* MnVS4 in C2/m: r²SCAN+rVV10 m(Mn) 3.09 μ_B, m(V) 1.18 μ_B